Calculated properties

formula; space group; case; theory; result
TiCoCuGa; F-43m, no. 216; -; r²SCAN; compression modulus 156 GPa
Ta2Mo4C3; C2/m; C2/m order with 50% unlike pairs; r²SCAN; heat of formation -0.32 eV atom⁻¹